First-principles data

DyRh3B2 (P6/mmm, No. 191), (0001) slab, outermost layer a half-occupied layer of Rh, subsurface DyB2 by r2SCAN -> work function Φ 4.11 eV
LaRhGe (P63/mmc), (11-20) surface, 4.2 Å film by PBEsol -> work function Φ 3.83 eV